Simulation summary

crystal  symmetry  system  theory  result
Sc2Pd2Bi  P4/mbm, No. 127  -  r2SCAN  formation enthalpy -0.82 eV/atom
SrCa4P8  C2/m, No. 12  Si_P, crystallographic site 4i, (x, y, z) = (0.45, 0, 0.34)  HSE06  ε(+1/0) − E_v 0.05 eV; E_c − ε(+1/0) 1.82 eV; ε(0/-1) − E_v 0.05 eV; E_c − ε(0/-1) 1.82 eV